Simulation summary

Compound, Symmetry, Method, Remark, Result
W₄Bi₂BaO₁₆, C2/c, r2SCAN+rVV10, -, volume of the conventional unit cell 1287 Å³; number of atoms in the cell 92; volume per atom 13.99 Å³
PdKNa₂Cl₅F, Cm, SevenNet-l3i5 (machine-learned potential), -, volume of the conventional unit cell 516.9 Å³; number of atoms in the cell 20; volume per atom 25.85 Å³
B2 PdMn, -, revPBE, not the ground state, volume of the conventional unit cell 31.12 Å³; number of atoms in the cell 2
zinc-blende ZnS, F-43m, Stillinger-Weber (force field), -, volume of the conventional unit cell (Z = 4) 158.0 Å³
In2V2O7, C2/m, r2SCAN+U+rVV10, -, volume of the conventional unit cell (Z = 2) 291.1 Å³
TbMnGe2, Immm, GGA-PBE, -, volume of the conventional unit cell (32 atoms) 609.0 Å³; volume per atom 19.03 Å³
Ge₃SiO₈, R-3, LDA, -, volume of the conventional unit cell (hexagonal axes) 295.0 Å³; number of formula units Z 3; volume per atom 8.194 Å³
GaAlNa₂Se₄, I-4, r2SCAN-L, -, volume of the conventional unit cell 413.9 Å³; number of formula units Z 2; volume per atom 25.87 Å³
In₂CuGeO₆, Pbca, r²SCAN, -, volume of the conventional unit cell 919.2 Å³; number of formula units Z 8
Rh₃W, Pm-3m, MACE-MPA-0 (machine-learned potential), -, volume of the conventional unit cell 57.96 Å³; number of atoms in the cell 4
ordered Mg₀.₅Zn₀.₅O, R-3m, LDA, -, "volume of the conventional unit cell (hexagonal axes, 12 atoms) 110.6 Å³; volume per atom 9.218 Å³"
BiLi₂SbS₄, R-3m, r2SCAN+rVV10, -, "volume of the conventional unit cell (hexagonal axes, 24 atoms) 496.1 Å³; volume per atom 20.67 Å³"
LiBH4, Cmc21, GGA-PBE, -, volume of the conventional unit cell (24 atoms) 210.0 Å³; volume per atom 8.750 Å³
NaLiCrO4, I212121, r²SCAN, -, volume of the conventional unit cell 349.7 Å³; number of atoms in the cell 28
Cu3AgZn2Zr2Se8, C2, PET-OMat-S (machine-learned potential), -, volume of the conventional unit cell (32 atoms) 779.9 Å³
BiCuSCl₂, Cmcm, r2SCAN+D3(BJ), -, volume of the conventional unit cell 426.6 Å³; number of atoms in the cell 20